Calculated properties

Calculations on Ti2WIn (space group P4/mmm) with r2SCAN yield a magnetization M of 0.00 μB/atom.

With r2SCAN, we obtain for trigonal GdBiO2S (space group P3m1, no. 156) a magnetization M of 0.00 μB/atom.

Calculations on monoclinic KCu2P2S6 (space group C2/m, no. 12) with r²SCAN+rVV10 yield a magnetization M of 0.00 μB/atom.

Calculations on orthorhombic HfVW (space group Cmcm, no. 63) with r2SCAN yield a magnetization M of 0.00 μB/atom.

With HSE06+D3, we obtain for trigonal Ga12PoS11 (space group P3m1, no. 156) a magnetization M of 0.00 μB/atom.

With HSE06, we obtain for triclinic Al8V7O24(BO3)F (space group P1, no. 1) (remark: the magnetic order is undecided) a magnetization M of 0.16 μB/atom.

Calculations on rhombohedral MgHf2N2S2 (space group R-3m, no. 166) with rev-vdW-DF2 yield a magnetization M of 0.00 μB/atom.

Calculations on tetragonal NbMnAl2 (space group P4/mmm, no. 123) with r2SCAN yield a magnetization M of 0.00 μB/atom.

With r2SCAN, we obtain for cubic ScMg2Zn (space group F-43m, no. 216) a magnetization M of 0.00 μB/atom.

With r2SCAN, we obtain for TbMnO3 (space group Pnma) (remark: 4f moments left out) a magnetization M of 0.00 μB/atom.

Calculations on tetragonal LuYRh8B8 (space group P-4m2, no. 115) with r2SCAN yield a magnetization M of 0.00 μB/atom.

Calculations on a (101)-oriented surface of tetragonal Zr3Mn2Zn (space group P4/mmm, no. 123) (12.1 Å film) with PBEsol yield a magnetization M of 0.27 μB/atom.

Calculations on orthorhombic IrCo6Ni5 (space group Cmmm, no. 65) (+4.5% uniaxial strain along [001]) with HSE06 yield a magnetization M of 1.38 μB/atom.

With r²SCAN+rVV10, we obtain for tetragonal ZrNi8InGa6 (space group P4/mmm, no. 123) a magnetization M of 0.00 μB/atom.

Calculations on tetragonal SrPd4Si2 (space group P42/mnm, no. 136) with r2SCAN yield a magnetization M of 0.00 μB/atom.

Calculations on monoclinic Sr2YbNbO6 (space group P21/c, no. 14) with HSE06 (remark: in its own antiferromagnetic order) yield a magnetization M of 0.00 μB/atom.